DFT results

compound, symmetry, theory, V/N [A^3/atom]
monoclinic RaGdAgS3, C2/m, r2SCAN+rVV10, 25.6